crystal  space group  system  theory  result
Ni3Cu  C2/m  (010) surface, 3.7 Å film  PBEsol+DMFT  computed band gap 0.00 eV
AgNiTi2  Fm-3m  in the Sc2NiAg lattice  OFR2  computed band gap 0.00 eV
IrFe7  Im-3m  -  derived from the RPA on formation and cohesion (on r2SCAN's orbitals)  heat of formation per weight by the RPA 0.187 kJ/g
AlRuMnMo  F-43m  -  r2SCAN  states at the Fermi level per eV per atom of its element (Mo 4d) 0.70; states at the Fermi level per eV per atom of its element (Mn 3d) 0.61; states at the Fermi level per eV per atom of its element (Ru 4d) 0.56; states at the Fermi level per eV per atom of its element (Al 3p) 0.18
Sn9Si7  P3m1  at 6 GPa  r2SCAN  density of states within about 0.4 eV of the Fermi level 0.139 states/eV per atom
RbTl3I4  Cmmm  -  r2SCAN  shear modulus (Hill average) 6.00 GPa; Young's modulus (Hill average) 15.86 GPa; Poisson's ratio (Hill average) 0.321; longitudinal speed of sound in a polycrystal 2.034 km/s; transverse speed of sound in a polycrystal 1.045 km/s
FeSb4O12  P1  -  r2SCAN+U  mean Bader charge (Fe) 1.91 e; mean Bader charge (Sb) 3.14 e; mean Bader charge (O) -1.20 e
AgAuCaSr  F-43m  -  PBEsol  elastic constant C44 18.93 GPa; Drude plasma energy (mean over directions) 5.750 eV; resistivity times mean free path, ρλ (mean over directions) 10.48 10⁻¹⁶ Ω m²; Poisson's ratio (Hill average) 0.322; longitudinal speed of sound in a polycrystal 3.084 km/s; transverse speed of sound in a polycrystal 1.579 km/s